Calculated properties

SevenNet-l3i5 (machine-learned potential) run on 2H-SiC (P63mc), +3% biaxial strain in the (0001) plane, other dimensions held finished: total energy per atom referenced to zero strain = 30.67 meV per atom, avg. in-plane stress (+ = tension) = 14.81 GPa
PBE run on antifluorite Li2Se, +1% uniaxial deformation along [111] finished: total energy per atom referenced to zero strain = 0.301 meV per atom, σ (uniaxial, tension positive) = 0.644 GPa